{"compound": "Ga1 Ge4 Os2 Re1", "space_group": "Pnn2, no. 34", "method": "r2SCAN", "unit cell volume [Å³]": 485.8, "number of atoms in the cell": 32}